Task: estimate the r²SCAN result for tin-119 Mössbauer spectra of Sn6NbOF15 (#9).
Answer: average Mössbauer isomer shift (IS) referenced to CaSnO3 or SnO2 3.61 mm/s

Task: estimate the r²SCAN result for the 119Sn Mössbauer spectrum of La2Ag3AuSn4 (P-4m2).
Answer: average Mössbauer isomer shift (IS) referenced to CaSnO3 or SnO2 1.93 mm/s

Q: What does r²SCAN give for tin-119 Mössbauer spectra of intermetallic BaPtAuSn2 (#129)?
A: The average Mössbauer isomer shift (IS) referenced to CaSnO3 or SnO2 is 1.89 mm/s.

Q: What does r²SCAN give for tin-119 Mössbauer spectra of intermetallic Hf2Ir3Sn2 (#160)?
A: The average Mössbauer isomer shift (IS) referenced to CaSnO3 or SnO2 is 1.30 mm/s.